Simulation summary

MnTiO4 in I-4m2 was studied in r2SCAN+U shifted to the HSE06 gap, where its calculated optical absorption onset relative to E_g equals 0.21 eV, its photon energy at which the direct absorption coefficient reaches 10 μm⁻¹ equals 2.17 eV, its direct optical absorption coefficient α at λ = 589 nm equals 9.9 per μm and its ideal PCE at 0.5 μm absorber thickness (direct transitions only) equals 22.5 %. Within r2SCAN shifted to the HSE06 gap+SOC, Pb₂(Se₂)(SeH)₂ in P1, No. 1 is found to have a calculated optical absorption onset relative to E_g of 0.20 eV, a photon energy at which the direct absorption coefficient reaches 10 μm⁻¹ of 1.92 eV, a direct optical absorption coefficient α at λ = 589 nm of 20 per μm and an ideal PCE at 0.5 μm absorber thickness (direct transitions only) of 27.3 %. MgPd3O6 in Cmmm was studied in r2SCAN shifted to the HSE06 gap, where its calculated optical absorption onset relative to E_g equals 0.09 eV, its photon energy at which the direct absorption coefficient reaches 10 μm⁻¹ equals 1.92 eV, its direct optical absorption coefficient α at λ = 589 nm equals 11 per μm and its ideal PCE at 0.5 μm absorber thickness (direct transitions only) equals 30.0 %. BaCuCrS₃ in Cmcm, No. 63 was studied in r2SCAN shifted to the HSE06 gap, where its calculated optical absorption onset relative to E_g equals 0.39 eV, its photon energy at which the direct absorption coefficient reaches 10 μm⁻¹ equals 1.47 eV, its direct optical absorption coefficient α at λ = 589 nm equals 16 per μm and its ideal PCE at 0.5 μm absorber thickness (direct transitions only) equals 19.2 %. Na3Pu2SbTe6 in C2/m was studied in r2SCAN+rVV10 shifted to the HSE06 gap, where its calculated optical absorption onset relative to E_g equals 0.17 eV, its photon energy at which the direct absorption coefficient reaches 10 μm⁻¹ equals 2.31 eV, its direct optical absorption coefficient α at λ = 589 nm equals 1.6 per μm and its ideal PCE at 0.5 μm absorber thickness (direct transitions only) equals 19.6 %. Within r2SCAN+U shifted to the HSE06 gap, Ba₂CeMoO₆ in I4/m, No. 87 is found to have a calculated optical absorption onset relative to E_g of 0.18 eV, a photon energy at which the direct absorption coefficient reaches 10 μm⁻¹ of 1.57 eV, a direct optical absorption coefficient α at λ = 589 nm of 5.6 per μm and an ideal PCE at 0.5 μm absorber thickness (direct transitions only) of 20.9 %. BiMgAtO₆ in P312, No. 149 was studied in r2SCAN shifted to the HSE06 gap, where its calculated optical absorption onset relative to E_g equals 0.07 eV, its photon energy at which the direct absorption coefficient reaches 10 μm⁻¹ equals 1.76 eV, its direct optical absorption coefficient α at λ = 589 nm equals 23 per μm and its ideal PCE at 0.5 μm absorber thickness (direct transitions only) equals 30.3 %. Within r2SCAN shifted to the HSE06 gap, Li₃OsCl₈ in C222, No. 21 is found to have a calculated optical absorption onset relative to E_g of 0.04 eV, a photon energy at which the direct absorption coefficient reaches 10 μm⁻¹ of 1.89 eV, a direct optical absorption coefficient α at λ = 589 nm of 13 per μm and an ideal PCE at 0.5 μm absorber thickness (direct transitions only) of 29.3 %. Within r2SCAN+rVV10 shifted to the HSE06 gap, KTl₂AuO₂ in Pnnm, No. 58 is found to have a calculated optical absorption onset relative to E_g of 0.39 eV, a photon energy at which the direct absorption coefficient reaches 10 μm⁻¹ of 2.75 eV, a direct optical absorption coefficient α at λ = 589 nm of 2.6 per μm and an ideal PCE at 0.5 μm absorber thickness (direct transitions only) of 18.7 %. BaMg₂CrH₈ in P3̄m1, No. 164 was studied in r2SCAN shifted to the HSE06 gap, where its calculated optical absorption onset relative to E_g equals 0.25 eV, its photon energy at which the direct absorption coefficient reaches 10 μm⁻¹ equals 1.53 eV and its ideal PCE at 0.5 μm absorber thickness (direct transitions only) equals 24.2 %. Within r2SCAN+rVV10 shifted to the HSE06 gap, 1T-PtS₂ is found to have a calculated optical absorption onset relative to E_g of 0.40 eV, a photon energy at which the direct absorption coefficient reaches 10 μm⁻¹ of 2.02 eV, a direct optical absorption coefficient α at λ = 589 nm of 19 per μm and an ideal PCE at 0.5 μm absorber thickness (direct transitions only) of 20.7 %. InUBr₅ in C2/c, No. 15 was studied in r2SCAN+U shifted to the HSE06 gap, where its calculated optical absorption onset relative to E_g equals 0.09 eV, its direct optical absorption coefficient α at λ = 589 nm equals 0.00 per μm and its ideal PCE at 0.5 μm absorber thickness (direct transitions only) equals 8.1 %. Ba₂NF in I4₁/amd, No. 141 was studied in r2SCAN shifted to the HSE06 gap, where its calculated optical absorption onset relative to E_g equals 0.06 eV, its photon energy at which the direct absorption coefficient reaches 10 μm⁻¹ equals 2.10 eV, its direct optical absorption coefficient α at λ = 589 nm equals 10 per μm and its ideal PCE at 0.5 μm absorber thickness (direct transitions only) equals 30.6 %. KPdH₂Cl₈ in P1̄, No. 2 was studied in r2SCAN+rVV10 shifted to the HSE06 gap, where its calculated optical absorption onset relative to E_g equals 0.22 eV, its photon energy at which the direct absorption coefficient reaches 10 μm⁻¹ equals 1.85 eV and its ideal PCE at 0.5 μm absorber thickness (direct transitions only) equals 22.8 %. Ag₃Sc₃ZrTe₈ in R3̄m, No. 166 was studied in r2SCAN+rVV10 shifted to the HSE06 gap, where its calculated optical absorption onset relative to E_g equals 0.35 eV, its photon energy at which the direct absorption coefficient reaches 10 μm⁻¹ equals 1.72 eV, its direct optical absorption coefficient α at λ = 589 nm equals 44 per μm and its ideal PCE at 0.5 μm absorber thickness (direct transitions only) equals 15.7 %.